Simulation summary

Calculations on Al₄As₄PSb [No. 160] with LDA yield a volume of the conventional unit cell (hexagonal axes, 30 atoms) of 714.8 Å³ and a volume per atom of 23.83 Å³.
With r²SCAN, we obtain for In4P2AsSb [P-42m] a volume of the conventional unit cell (8 atoms) of 229.1 Å³.
With Stillinger-Weber (force field), we obtain for Hg₆S₄SeTe [No. 8] a volume of the conventional unit cell of 644.6 Å³, a number of atoms in the cell of 24 and a volume per atom of 26.86 Å³.
Calculations on PtSSe [No. 12] with optPBE-vdW yield a volume of the conventional unit cell (Z = 4) of 270.5 Å³.
Calculations on NbAs [P63/mmc] with PBEsol yield a volume of the conventional unit cell of 69.27 Å³, a number of atoms in the cell of 4 and a volume per atom of 17.32 Å³.
With r²SCAN, we obtain for MgRhRuZr [No. 216] a volume of the conventional unit cell (16 atoms) of 256.9 Å³ and a volume per atom of 16.06 Å³.
Calculations on YRh2Si2 [I4/mmm] with r²SCAN yield a volume of the conventional unit cell (10 atoms) of 162.5 Å³.
Calculations on Heusler GaNi₂Sc with r²SCAN+rVV10 yield a volume of the conventional unit cell (Z = 4) of 212.5 Å³.
Calculations on anatase hafnium oxide [No. 141] with r²SCAN yield a volume of the conventional unit cell (12 atoms) of 165.8 Å³ and a volume per atom of 13.82 Å³.
Calculations on Ga₂Pt₄ScTa [No. 187] with PBEsol yield a volume of the conventional unit cell (Z = 1) of 131.2 Å³.
Calculations on ordered Hf₀.₅Ti₀.₅O₂ [No. 166] with SevenNet-l3i5 (machine-learned potential) yield a volume of the conventional unit cell (hexagonal axes, 18 atoms) of 182.5 Å³.
With Stillinger-Weber (force field), we obtain for Cd₂SSeTeZn [No. 5] a volume of the conventional unit cell (24 atoms) of 644.9 Å³.